Simulation summary

We ran PET-MAD-S 1.6 (machine-learned potential) on NbVWO8 (Cm) and found that its unit cell volume is 295.0 Å³ and its number of formula units Z is 2. When cubic AlNiRuZr (#216) is calculated with HSE06, the unit cell volume is 235.1 Å³ and the number of atoms in the cell is 16. When cotunnite-type stannous chloride (#62) is calculated with r2SCAN+rVV10, the unit cell volume is 314.3 Å³, the number of formula units Z is 4 and the volume per atom is 26.19 Å³. We ran HSE06 on orthorhombic Pd₂Rb₃CsH₄ (#38) and found that its unit cell volume is 504.7 Å³ and its number of formula units Z is 2. When orthorhombic Sn₂Ag₂Ni₃Cu (#25) is calculated with PBEsol (remark: doubtful: it relaxed to a cell whose proportions differ from the given one's by over 8%), the unit cell volume (Z = 1) is 115.7 Å³. When cubic CuRhMgY (#216) is calculated with r2SCAN, the unit cell volume is 286.6 Å³ and the number of formula units Z is 4. We ran r2SCAN on orthorhombic Ti₂ScCN₂ (#71) and found that its unit cell volume (Z = 2) is 123.4 Å³. We ran r2SCANh on trigonal bismuth sulfide (#164) and found that its unit cell volume is 136.9 Å³, its number of formula units Z is 1 and its volume per atom is 27.39 Å³. When orthorhombic vanadium pentoxide (#55) is calculated with PBEsol (remark: doubtful: it relaxed to a cell whose proportions differ from the given one's by over 8%), the unit cell volume is 194.8 Å³ and the number of atoms in the cell is 14. When orthorhombic In₂Ga₃As₂Bi₃ (#44) is calculated with SevenNet-0 (machine-learned potential), the unit cell volume (Z = 2) is 633.9 Å³. We ran SevenNet-l3i5 (machine-learned potential) on tetragonal Cu₃Pd₃CoMn (#115) and found that its unit cell volume (8 atoms) is 107.8 Å³. When monoclinic SnPb₃Se₄ (#12) is calculated with HISS, the unit cell volume is 457.7 Å³ and the number of atoms in the cell is 16. We ran PBE on CuAl4 (C2/m) and found that its unit cell volume is 154.3 Å³ and its number of atoms in the cell is 10. We ran SCAN on tetragonal Ru₂WTi (#123) and found that its unit cell volume (4 atoms) is 57.43 Å³. When rhombohedral cesium germanium bromide (#160) is calculated with LDA (remark: doubtful), the unit cell volume (hexagonal axes) is 465.0 Å³, the number of atoms in the cell is 15 and the volume per atom is 31.00 Å³. When trigonal NiRu₂Mo₂Si₄ (#156) is calculated with MACE-MPA-0 (machine-learned potential) (remark: doubtful: it relaxed to a cell whose proportions differ from the given one's by over 8%), the unit cell volume is 140.0 Å³ and the number of atoms in the cell is 9.